CaGa2O4 [P21/c, no. 14], chromium-on-gallium substitution (Cr_Ga), 4e position (0.24, 0.06, 0.37), grown under conditions most conducive to this defect by r2SCAN with HSE06 band edges -> formation energy with Fermi level at valence band top (charge +3) -4.38 eV, formation energy with Fermi level at valence band top (charge +2) -3.40 eV, formation energy with Fermi level at valence band top (charge +1) -1.88 eV, formation energy with Fermi level at valence band top (charge 0) 1.63 eV, formation energy with Fermi level at valence band top (charge -1) 6.30 eV